formula, symmetry, system, functional, remark, result
ordered Mg0.125Cd0.875Te, "F-43m, cubic", electron carriers, HSE06 with spin–orbit coupling, -, Seebeck coefficient at 300 K (doping 1e+18 per cm³) -218 μV/K; Seebeck coefficient at 300 K (doping 1e+19 per cm³) -73 μV/K
La5AgSe8, I-4, electrons, r2SCAN with spin–orbit coupling, -, Seebeck coefficient at 300 K (doping 1e+18 per cm³) -463 μV/K; Seebeck coefficient at 300 K (doping 1e+19 per cm³) -269 μV/K; Seebeck coefficient at 300 K (doping 1e+20 per cm³) -105 μV/K; Seebeck coefficient at 300 K (doping 1e+21 per cm³) -47 μV/K
LaSb5O12, "R-3m, rhombohedral", p-type carriers, r2SCAN with spin–orbit coupling, -, Seebeck coefficient at 300 K (doping 1e+18 per cm³) 720 μV/K; Seebeck coefficient at 300 K (doping 1e+19 per cm³) 522 μV/K; Seebeck coefficient at 300 K (doping 1e+20 per cm³) 323 μV/K; Seebeck coefficient at 300 K (doping 1e+21 per cm³) 124 μV/K
SrSnSe2, "Cm, monoclinic", p-type carriers, r2SCAN with spin–orbit coupling, "The undoped crystal's own electrons and holes change the coefficient by 10 μV/K or more up to 10¹⁸ per cm³ at 600 K and up to 10¹⁹ at 900 K, and the second set's often at heavier doping and lower temperature too. Those values hang on the gap, and on giving electrons and holes the same relaxation time. r2SCAN usually makes a gap too narrow. HSE06 gives these bands a gap of 0.62 eV", Seebeck coefficient at 300 K (doping 1e+18 per cm³) 326 μV/K; Seebeck coefficient at 300 K (doping 1e+19 per cm³) 140 μV/K; Seebeck coefficient at 300 K (doping 1e+20 per cm³) 49 μV/K
MgGa2SnO6, R3, holes, r2SCAN with spin–orbit coupling, -, Seebeck coefficient at 300 K (doping 1e+18 per cm³) 743 μV/K; Seebeck coefficient at 300 K (doping 1e+19 per cm³) 545 μV/K; Seebeck coefficient at 300 K (doping 1e+20 per cm³) 349 μV/K; Seebeck coefficient at 300 K (doping 1e+21 per cm³) 165 μV/K
SrNb2O3(PO4)2, "R-3m, rhombohedral", electron carriers, HSE06 with spin–orbit coupling, -, Seebeck coefficient at 300 K (doping 1e+18 per cm³) -512 μV/K; Seebeck coefficient at 300 K (doping 1e+19 per cm³) -316 μV/K; Seebeck coefficient at 300 K (doping 1e+20 per cm³) -139 μV/K; Seebeck coefficient at 300 K (doping 1e+21 per cm³) -128 μV/K
silver bismuth sulfide, "R-3m, rhombohedral", electron carriers, r2SCAN with spin–orbit coupling, "The undoped crystal's own electrons and holes change the coefficient by 10 μV/K or more up to 10¹⁹ per cm³ at 600 K and up to 10²⁰ at 900 K, and the second set's often at heavier doping and lower temperature too. Those values, of which some even have their sign reversed, hang on the gap, and on giving electrons and holes the same relaxation time. r2SCAN usually makes a gap too narrow. HSE06 gives these bands a gap of 0.67 eV", Seebeck coefficient at 300 K (doping 1e+18 per cm³) -402 μV/K; Seebeck coefficient at 300 K (doping 1e+19 per cm³) -224 μV/K; Seebeck coefficient at 300 K (doping 1e+20 per cm³) -87 μV/K; Seebeck coefficient at 300 K (doping 1e+21 per cm³) -34 μV/K
BaCaGa4O8, Imm2, electrons, r2SCAN with spin–orbit coupling, -, Seebeck coefficient at 300 K (doping 1e+18 per cm³) -366 μV/K; Seebeck coefficient at 300 K (doping 1e+19 per cm³) -180 μV/K; Seebeck coefficient at 300 K (doping 1e+20 per cm³) -53 μV/K
hexagonal barium zirconium selenide, -, electron carriers, HSE06 with spin–orbit coupling, -, Seebeck coefficient at 300 K (doping 1e+18 per cm³) -14 μV/K; Seebeck coefficient at 300 K (doping 1e+19 per cm³) -111 μV/K; Seebeck coefficient at 300 K (doping 1e+20 per cm³) -47 μV/K
orthorhombic cobalt diantimonide, -, p-type carriers, HSE06 with spin–orbit coupling, -, Seebeck coefficient at 300 K (doping 1e+18 per cm³) 0 μV/K; Seebeck coefficient at 300 K (doping 1e+19 per cm³) 0 μV/K; Seebeck coefficient at 300 K (doping 1e+20 per cm³) 0 μV/K; Seebeck coefficient at 300 K (doping 1e+21 per cm³) 1 μV/K
Cu4HfTe4, "I-42m, tetragonal", p-type carriers, r2SCAN with spin–orbit coupling, "The undoped crystal's own electrons and holes change the coefficient by 10 μV/K or more up to 10¹⁸ per cm³ at 900 K, and the second set's often at heavier doping and lower temperature too. Those values hang on the gap, and on giving electrons and holes the same relaxation time. r2SCAN usually makes a gap too narrow. HSE06 gives these bands a gap of 1.88 eV", Seebeck coefficient at 300 K (doping 1e+18 per cm³) 500 μV/K; Seebeck coefficient at 300 K (doping 1e+19 per cm³) 310 μV/K; Seebeck coefficient at 300 K (doping 1e+20 per cm³) 160 μV/K; Seebeck coefficient at 300 K (doping 1e+21 per cm³) 69 μV/K
Ag2HgGeTe2Se2, "Fmm2, orthorhombic", p-type carriers, r2SCAN with spin–orbit coupling, "The undoped crystal's own electrons and holes change the coefficient by 10 μV/K or more up to 10¹⁹ per cm³ at 300 K, up to 10²⁰ at 600 K and up to 10²⁰ at 900 K, and the second set's often at heavier doping and lower temperature too. Those values, of which some even have their sign reversed, hang on the overlap, and on giving electrons and holes the same relaxation time. r2SCAN can close a real gap. HSE06 gives these bands a gap of 0.20 eV", Seebeck coefficient at 300 K (doping 1e+18 per cm³) -18 μV/K; Seebeck coefficient at 300 K (doping 1e+19 per cm³) 124 μV/K; Seebeck coefficient at 300 K (doping 1e+20 per cm³) 134 μV/K; Seebeck coefficient at 300 K (doping 1e+21 per cm³) 58 μV/K
Sr2ZnHfS5, "Cmc21, orthorhombic", electron carriers, r2SCAN with spin–orbit coupling, -, Seebeck coefficient at 300 K (doping 1e+18 per cm³) -487 μV/K; Seebeck coefficient at 300 K (doping 1e+19 per cm³) -293 μV/K; Seebeck coefficient at 300 K (doping 1e+20 per cm³) -121 μV/K; Seebeck coefficient at 300 K (doping 1e+21 per cm³) -20 μV/K
LiIrSn4, "I4/mcm, tetragonal", electron carriers, HSE06 with spin–orbit coupling, -, Seebeck coefficient at 300 K (doping 1e+18 per cm³) -21 μV/K; Seebeck coefficient at 300 K (doping 1e+19 per cm³) -21 μV/K; Seebeck coefficient at 300 K (doping 1e+20 per cm³) -25 μV/K; Seebeck coefficient at 300 K (doping 1e+21 per cm³) -23 μV/K
half-Heusler ScPdBi, -, electron carriers, r2SCAN with spin–orbit coupling, "The undoped crystal's own electrons and holes change the coefficient by 10 μV/K or more up to 10¹⁹ per cm³ at 300 K, up to 10²⁰ at 600 K and up to 10²⁰ at 900 K, and the second set's often at heavier doping and lower temperature too. Those values, of which some even have their sign reversed, hang on the gap, and on giving electrons and holes the same relaxation time. HSE06 gives these bands a gap of 0.24 eV", Seebeck coefficient at 300 K (doping 1e+18 per cm³) -21 μV/K; Seebeck coefficient at 300 K (doping 1e+19 per cm³) -367 μV/K; Seebeck coefficient at 300 K (doping 1e+20 per cm³) -232 μV/K; Seebeck coefficient at 300 K (doping 1e+21 per cm³) -69 μV/K
β-dipotassium carbonate, -, electron carriers, r2SCAN with spin–orbit coupling, -, Seebeck coefficient at 300 K (doping 1e+18 per cm³) -427 μV/K; Seebeck coefficient at 300 K (doping 1e+19 per cm³) -234 μV/K; Seebeck coefficient at 300 K (doping 1e+20 per cm³) -80 μV/K